First-principles data

r2SCAN+rVV10 predicts that Rb3NdTb2S6 (C2/m, No. 12) has a minimum Tb–S interatomic distance of 2.78 Å, a minimum Nd–S interatomic distance of 2.85 Å and a minimum Rb–S interatomic distance of 3.27 Å.
DFT (r2SCAN) predicts that Mg2CdZn2S5 (I-4m2, No. 119) has a minimum Zn–S interatomic distance of 2.36 Å, a minimum Mg–S interatomic distance of 2.43 Å and a minimum Cd–S interatomic distance of 2.53 Å.
r2SCAN+rVV10 predicts that Ca2SnTe3 (P-3m1, No. 164) has a minimum Ca–Te interatomic distance of 3.17 Å and a minimum Sn–Te interatomic distance of 3.19 Å.
r2SCAN+rVV10 gives K4Y3USe8 (R-3m, No. 166) a minimum Y–Se interatomic distance of 2.89 Å, a minimum U–Se interatomic distance of 2.94 Å and a minimum K–Se interatomic distance of 3.24 Å.
DFT (r2SCAN) predicts that TiNb2Sn (P4/mmm, No. 123) has a minimum Nb–Nb interatomic distance of 2.83 Å and a minimum Ti–Sn interatomic distance of 2.83 Å.
r2SCAN+rVV10 predicts that C13H14O5 (P21, No. 4) has a minimum C–H interatomic distance of 1.08 Å, a minimum C–O interatomic distance of 1.21 Å and a minimum C–C interatomic distance of 1.39 Å.
DFT (r2SCAN) gives Zr5Sn3Sb (P63/mcm) a minimum Zr–Sb interatomic distance of 2.88 Å, a minimum Zr–Sn interatomic distance of 2.92 Å and a minimum Zr–Zr interatomic distance of 3.00 Å.
DFT (r2SCAN) gives V3Co2Rh3 (Pmmm, No. 47) a minimum V–Rh interatomic distance of 2.56 Å, a minimum Co–Rh interatomic distance of 2.58 Å and a minimum V–Co interatomic distance of 2.60 Å.